First-principles data

r2SCAN+rVV10 run on monoclinic Rb2CuTaSe4 in C2, no. 5 finished: magnetic moment per formula unit = 0.00 μB
r²SCAN run on monoclinic Ni7AsP2 in Cc, no. 9 finished: magnetic moment per formula unit = 0.00 μB
r2SCAN+U run on monoclinic Ba3Ce2O6 in C2/m, no. 12 finished: magnetic moment per formula unit = 0.00 μB
r²SCAN run on CoPdMn in P-3m1 (remark: not the ground state) finished: magnetic moment per formula unit = 5.69 μB
r2SCAN+rVV10 run on tetragonal Ca2YTe3 in P4/nmm, no. 129 finished: magnetic moment per formula unit = 0.00 μB
PBEsol run on tetragonal MnPtNi6 in P4/mmm, no. 123 (remark: another spin order may be lower) finished: magnetic moment per formula unit = 6.50 μB
r²SCAN run on triclinic FeTeCl7 in P1, no. 1 (remark: other calculations of this phase find no net moment) finished: magnetic moment per formula unit = 5.00 μB
HSE06 run on tetragonal CuMnVF6 in P4_2nm, no. 102 (remark: another spin order may be lower) finished: magnetic moment per formula unit = 7.00 μB